Compound & Space group & System & Method & Remark & Surface energy [J/m²] \\
\hline
CuCd$_{2}$GaTe$_{4}$ (110) & #82 & - & r2SCAN & - & 0.52 \\
Zr$_{4}$AlC$_{2}$ (023) & #63 & - & PBEsol & - & 2.01 \\
SrBe$_{2}$PAs (100) & #107 & d$_{slab}$ = 3.7 Å & PBEsol & doubtful: the cells may differ in a second way, such as a distortion that only some of them made, so their differences needn't come from the stated change & 0.69 \\
Ti$_{3}$MoGa$_{2}$ (010) & #65 & - & r2SCAN & - & 1.72 \\
Ho3PON4 & I4/mcm & (101) surface, ending in half a plane of ON2 over Ho, N, HoP, N, Ho, ON2 and Ho & r2SCAN & - & 1.63 \\
germanium(II) sulfide (GeS) & #186 & (0001) surface plane & r2SCAN & - & 0.02 \\
tin ditelluride (SnTe$_{2}$) & #164 & (0001) surface plane, d$_{slab}$ = 17.1 Å & PBEsol & - & 0.16 \\
LaZnSi (110) & #109 & d$_{slab}$ = 6.0 Å & HISS & doubtful: it includes the strain energy of another functional's geometry & 1.17 \\